DFT results

formula; symmetry; functional; result
NaScS2; P63/mmc; PET-OMAD-S (machine-learned potential); "volume of the conventional unit cell 158.9 Å³; number of atoms in the cell 8"
Al₂Ni₉V; P4/mmm, no. 123; DFT-PBE; "conventional cell volume (Z = 1) 134.2 Å³; volume per atom 11.18 Å³"
Ag2IF·H2O; P21; r2SCAN+D4; "unit cell volume 222.2 Å³; number of formula units Z 2"
VZr₂HfN₄; Pmm2, no. 25; SevenNet-l3i5 (machine-learned potential); "unit-cell volume 90.83 Å³; number of formula units Z 1; volume per atom 11.35 Å³"
ZrNbC2; P4/mmm; DFT-PBE; "unit cell volume 48.35 Å³; number of formula units Z 1"
IrCo₂ScB; P4/mmm, no. 123; DFT (r2SCAN); "unit-cell volume 62.55 Å³; number of atoms in the cell 5"
MnBaCl₄; I4₁/amd, no. 141; r2SCAN+U+rVV10; "cell volume 787.4 Å³; number of atoms in the cell 24"
Ta₃TiB₄; Pmm2, no. 25; r2SCAN+rVV10; unit-cell volume (8 atoms) 87.92 Å³
WGeO₄; P4/mmm, no. 123; DFT (r2SCAN); "cell volume V 57.74 Å³; number of formula units Z 1; volume per atom 9.623 Å³"
MgAu₂Hf; P4/mmm, no. 123; hybrid DFT (HSE06); "unit cell volume (Z = 1) 74.53 Å³; volume per atom 18.63 Å³"
Sm₂O₃ (samarium oxide); P-3m1, no. 164; PET-OMat-S (machine-learned potential); conventional cell volume (5 atoms) 74.76 Å³
nickeline (NiAs); P63/mmc; DFT-PBEsol; "cell volume 55.54 Å³; number of formula units Z 2"
AgTi₂; Cmmm, no. 65; DFT-PBEsol; unit cell volume (Z = 4) 197.4 Å³
Pd₂V₃; I4/mmm, no. 139; DFT (r2SCAN); "unit cell volume 138.9 Å³; number of formula units Z 2; volume per atom 13.89 Å³"
Al₂HfSc₄; R-3m, no. 166; SevenNet-l3i5 (machine-learned potential); cell volume V (hexagonal axes, 21 atoms) 445.5 Å³
Ag2PdF3Br; Amm2; DFT (r2SCAN); "unit cell volume 250.6 Å³; number of atoms in the cell 14"